Computed values

[r²SCAN+DMFT at 600 K with no U on the anions, paramagnetic, at long wavelengths] Cr12O17S [C2, #5], double counting: following, bands: r2scan, kelvin: 600, wavelength: 633: zero-frequency electronic refractive index n(0) within DMFT = 2.65